Li2ZnGeSe4 (I-4) | HSEsol | unit-cell volume 364.3 Å³ | number of formula units Z 2
NpS (Pm-3m) | PBEsol+D3(BJ) | unit-cell volume 34.98 Å³ | number of formula units Z 1
Zr2Fe2Sn (Cmmm) | GGA-PBEsol | unit-cell volume 173.0 Å³ | number of atoms in the cell 10 | volume per atom 17.30 Å³
Sn2TiSe4Te2 (C2/m) | SCAN+rVV10 | unit-cell volume 491.1 Å³ | number of formula units Z 2
NaPd3InSn (P3m1) | r²SCAN | unit-cell volume (6 atoms) 122.1 Å³
Ca2TiO4 (Fd-3m) | HSE06 | unit-cell volume 750.4 Å³ | number of formula units Z 8
zinc zirconate (R-3) | r2SCAN+rVV10 | unit-cell volume (hexagonal axes, 30 atoms) 346.5 Å³
HfMoGa (I4mm) | r²SCAN | unit-cell volume (6 atoms) 103.0 Å³
CsKTl2Pb2 (P4mm) | LDA | unit-cell volume 217.7 Å³ | number of formula units Z 1 | volume per atom 36.28 Å³
Sc8N7 (Fm-3m) | r²SCAN | unit-cell volume 730.8 Å³ | number of atoms in the cell 60
ZnPo (F-43m) | r²SCAN | unit-cell volume (Z = 4) 253.1 Å³ | volume per atom 31.64 Å³
CsYZnTe3 (R3m) | r²SCAN | unit-cell volume (hexagonal axes) 647.6 Å³ | number of formula units Z 3
CdHg5O6 (P-1) | SevenNet-0+D3(BJ) (machine-learned potential) | unit-cell volume (12 atoms) 192.1 Å³
V3Se2 (I4/mmm) | LDA | unit-cell volume (10 atoms) 156.0 Å³ | volume per atom 15.60 Å³
α-Si3N4 (P31c) | GGA-PBEsol | unit-cell volume (28 atoms) 297.3 Å³
In2PAs (Cm) | PET-MAD-S 1.6 (machine-learned potential) | unit-cell volume 432.4 Å³ | number of formula units Z 4 | volume per atom 27.03 Å³
Pb2Sn2S2TeSe (Pmm2) | MACE-MPA-0 (machine-learned potential) | unit-cell volume 481.1 Å³ | number of formula units Z 2
C2H4N2S2 (P21/c) | r2SCAN+D3(BJ) | unit-cell volume (20 atoms) 241.5 Å³
TlBO3 (R-3c) | r²SCAN | unit-cell volume (hexagonal axes, Z = 6) 345.9 Å³
Cr3N2 (R-3m) | MS0 | unit-cell volume (hexagonal axes) 130.7 Å³ | number of atoms in the cell 15
AlB2N3 (Cmc21) | GGA-PBE | unit-cell volume 176.0 Å³ | number of atoms in the cell 24
RbNa2CrO3 (Pnma) | PBE+U | unit-cell volume 453.6 Å³ | number of atoms in the cell 28
Co2Rh3NiAl6 (Immm) | HISS | unit-cell volume (24 atoms) 291.8 Å³
Ag3Sc2V3O12 (Ia-3d) | r²SCAN | unit-cell volume 2048 Å³ | number of formula units Z 8
Sc2NS (P63/mmc) | r²SCAN | unit-cell volume (8 atoms) 115.1 Å³
HfZrO4 (C2/m) | r²SCAN | unit-cell volume 340.4 Å³ | number of atoms in the cell 24 | volume per atom 14.18 Å³
CuGe2Sb2 (P-3m1) | r2SCAN+rVV10 | unit-cell volume 119.5 Å³ | number of formula units Z 1
CaCu4P2 (R-3m) | GGA-PBEsol | unit-cell volume (hexagonal axes) 301.3 Å³ | number of atoms in the cell 21
Mg4Sn4TeSSe6 (Cm) | GGA-PBEsol | unit-cell volume (32 atoms) 869.6 Å³
Hf3VN (Pm-3m) | SevenNet-0 (machine-learned potential) | unit-cell volume (5 atoms) 89.58 Å³
Rb2KTlCl4 (P2/m) | LDA | unit-cell volume (8 atoms) 244.1 Å³
MgZn5B2N6 (I4/mmm) | MACE-MPA-0 (machine-learned potential) | unit-cell volume 303.4 Å³ | number of formula units Z 2 | volume per atom 10.84 Å³